First-principles data

- AlH3Rb3Sb3Sc2 in R3, No. 146: PET-OMat-S (machine-learned potential) unit-cell volume (hexagonal axes) 1108 Å³, number of atoms in the cell 36
- NbO6PbTlZr in R3m, No. 160: r2SCAN unit-cell volume (hexagonal axes, Z = 3) 424.2 Å³
- BiNaTl2 in Fm-3m, No. 225: PW91 unit-cell volume (Z = 4) 497.1 Å³
- GdO8V2Yb in I-4m2, No. 119: r2SCAN unit-cell volume 319.7 Å³, number of atoms in the cell 24
- PtTe4Ti in P2/m, No. 10: vdW-DF2 unit-cell volume 188.7 Å³, number of formula units Z 1
- α-RbAlF4 in P4/mbm: PBE unit-cell volume 175.2 Å³, number of formula units Z 2
- AsSe15V16 in Cm, No. 8: r2SCAN unit-cell volume (64 atoms) 1172 Å³, volume per atom 18.31 Å³
- EuO4Os in P-1, No. 2: r2SCAN unit-cell volume 305.0 Å³, number of formula units Z 4
- Cu4TiTe4 in I-42m: PET-OMat-S (machine-learned potential) unit-cell volume 434.8 Å³, number of formula units Z 2
- zinc metastannate in R32, No. 155: PBEsol unit-cell volume (hexagonal axes, 30 atoms) 343.1 Å³, volume per atom 11.44 Å³
- FeAu3 in I4/mmm: SevenNet-l3i5 (machine-learned potential) unit-cell volume 132.2 Å³, number of formula units Z 2
- Al3FO12Si3Tl4 in P-43n, No. 218: r2SCAN unit-cell volume 793.5 Å³, number of atoms in the cell 46, volume per atom 17.25 Å³
- CaGe2O6Sr in Pmn21, No. 31: r2SCAN unit-cell volume 215.2 Å³, number of formula units Z 2
- Br2ClIn4N3 in Cm, No. 8: PBEsol unit-cell volume 433.0 Å³, number of atoms in the cell 20
- Si5Sn3 in P-43m, No. 215: PBEsol unit-cell volume 200.2 Å³, number of formula units Z 1
- hcp palladium in P63/mmc, No. 194: PW91 unit-cell volume (2 atoms) 30.70 Å³, volume per atom 15.35 Å³
- AlBiKO6Ta in P4mm, No. 99: PBE unit-cell volume (Z = 1) 122.9 Å³
- Al4CoCu in R-3m, No. 166: optB86b-vdW unit-cell volume (hexagonal axes) 278.4 Å³, number of atoms in the cell 18, volume per atom 15.47 Å³
- cubic rubidium calcium chloride: r2SCAN unit-cell volume (5 atoms) 154.8 Å³, volume per atom 30.95 Å³
- Be3O4Sr in P-62c, No. 190: r2SCAN unit-cell volume 162.6 Å³, number of atoms in the cell 16
- As4B5N in Imm2, No. 44: r2SCAN unit-cell volume 240.0 Å³, number of formula units Z 2
- iodine in Pnma, No. 62: r2SCAN+rVV10 unit-cell volume (16 atoms) 658.9 Å³
- AlCaGa2 in Cmcm, No. 63: r2SCAN unit-cell volume (Z = 4) 321.8 Å³
- As2BaCo2 in I4/mmm, No. 139: PBEsol unit-cell volume 186.5 Å³, number of formula units Z 2, volume per atom 18.65 Å³
- CuC6F5 in Cmcm: rev-vdW-DF2 unit-cell volume 582.3 Å³, number of formula units Z 4
- CaTi2Se5 in C2: MACE-MPA-0 (machine-learned potential) (remark: doubtful: it relaxed to a cell whose proportions differ from the given one's by over 8%) unit-cell volume 1221 Å³, number of atoms in the cell 48, volume per atom 25.44 Å³
- As4Ga4InP in R3m, No. 160: HSE06 unit-cell volume (hexagonal axes) 704.5 Å³, number of atoms in the cell 30, volume per atom 23.48 Å³
- CSe2Ta2 in P3m1, No. 156: r2SCAN+rVV10 unit-cell volume (Z = 1) 85.95 Å³, volume per atom 17.19 Å³
- Sc4SeS3Cl4 in Fmm2: r2SCAN+D3(BJ) unit-cell volume 1120 Å³, number of atoms in the cell 48
- PbFCl-type bismuth oxide bromide: PET-MAD-S 1.6+D3(BJ) (machine-learned potential) unit-cell volume 124.6 Å³, number of formula units Z 2
- B4CaO12Ta2 in P-1, No. 2: r2SCAN unit-cell volume 220.6 Å³, number of atoms in the cell 19
- GeHfLiRh in F-43m, No. 216: PET-MAD-S 1.6 (machine-learned potential) unit-cell volume (Z = 4) 239.9 Å³, volume per atom 15.00 Å³